BaGaSiF (P4/nmm), on the lattice of BaAlSiF; PBEsol (remark: doubtful); density of states within about 0.2 eV of the Fermi level: 0.124 states/eV per atom
intermetallic Sr₂InRh₃Sn₄ (P4̄m2), neutral In_Sn center (site 2 of 3), 30-atom supercell; HISS; density of states within about 0.4 eV of the Fermi level: 0.467 states/eV per atom
TiCu2Al on 6H-SiC(000-1); r2SCAN with HSE06 band edges (remark: this method failed its lab check); electron barrier: 1.28 eV; hole barrier: 1.63 eV
Na4CdP2 (Pmn21); r2SCAN+rVV10; density: 2.60 g/cm³; energy above competing phases: 38 meV/atom; cohesive energy: 2.27 eV/atom
potassium thallium tantalum telluride K₂TlTaTe₄ (I4̄); r2SCAN+rVV10; electron mass (in the ab plane): 0.82 m_e; electron mass (along c): 4.1 m_e
orthorhombic TiSi(001)/cubic AlAs(110) junction; r2SCAN+rVV10; shortest distance across: 2.40 Å; interface dipole: -0.498 eV
intermetallic Nb₂Ni₂Sn (Cmmm); r2SCAN; field gradient Vzz (Nb): -5.42 ×10²¹ V/m²; field gradient's asymmetry (Nb): 0.04; quadrupole coupling size (Nb): 42.0 MHz; highest NQR line (Nb): 6.99 MHz; field gradient Vzz (Ni): -3.38 ×10²¹ V/m²; field gradient's asymmetry (Ni): 0.86
lanthanum scandium telluride La₃ScTe₄ (Cmmm); r2SCAN+rVV10; mean interband ε2 from 800 to 2500 nm: 4.2
α-ruthenium tetraphosphide (P2₁/c); PET-OMAD-S (machine-learned potential); bulk modulus: 149 GPa
rubidium cobalt rhodium chloride RbCo₂RhCl₈ (R3̄); r2SCAN+U+rVV10 shifted to the HSE06 gap; refractive index at 589 nm (across c): 2.06; refractive index at 589 nm (along c): 2.07
ZnLaPO (R3̄m); HSE06; energy of formation: -2.01 eV/atom
strontium calcium yttrium telluride SrCa₂YTe₄ (P2/m); PBEsol; volume: 31.1 Å³/atom